DFT results

| Compound | Method | Phonon-limited TCR at 300 K (r2SCAN, including any SOC correction) [% per K] |
|---|---|---|
| hcp Hf | Ziman's formula (on r²SCAN's electron-phonon coupling, with PBEsol's spin-orbit correction) | 0.346 |